According to r²SCAN with HSE06 band edges, Sn on the Bi site in LuBi(BO3)2 in No. 148 (growth conditions giving the lowest defect formation energy) has a ΔHf (EF = E_VBM + Eg/2) of 1.39 eV.
According to r²SCAN+rVV10 with HSE06 band edges, W vacancy in WMoSe4 in P-6m2 (in the growth that favours it most) has a ΔHf (EF = E_VBM + Eg/2) of 3.25 eV.
At the r²SCAN+rVV10 with HSE06 band edges level, F on the S site in Sr6SeS5 in No. 12 (lattice site 4h, frac. coords 0 0.17 0.5, in the growth limit where the defect forms most readily) shows a ΔHf (EF = E_VBM + Eg/2) of -0.40 eV.
At the r²SCAN with HSE06 band edges level, a missing Sr atom in Sr3Ga3SbSi2O14 in No. 150 (growth conditions giving the lowest defect formation energy) shows a ΔHf (EF = E_VBM + Eg/2) of 2.37 eV.